First-principles data

Calculations on Tl2TmNpSe4 in P2/m, monoclinic with r2SCAN+rVV10 shifted to the HSE06 gap yield a n(0) of 2.76, an electronic dielectric constant of 7.61, an index of refraction at 589 nm of 2.89, a birefringence in the long-wavelength limit of 0.115, a birefringence at 589 nm of 0.472 and an absorption threshold for vertical transitions at α = 1 μm⁻¹ of 1.78 eV.